First-principles data

Formula & Space group & Theory & Result \\
\hline
K2Mg2AsP & Pmna & HSE06 & calculated lowest direct bandgap 2.21 eV; bandgap calculated with spin–orbit coupling (SOC) 2.11 eV; D_calc 2.48 g/cm3; energy above the convex hull of competing phases 1 meV/atom \\
Hf2InO & R3m & PBEsol & (ρλ)_avg over directions 16.31 10⁻¹⁶ Ω m²; resistivity–mean free path product in the basal plane 18.53 10⁻¹⁶ Ω m²; product of resistivity and electron mean free path along the c direction 13.15 10⁻¹⁶ Ω m²; Poisson's ratio νH in the Hill approximation 0.341; polycrystalline P-wave velocity 4.115 km s⁻¹; polycrystalline shear wave velocity 2.022 km s⁻¹ \\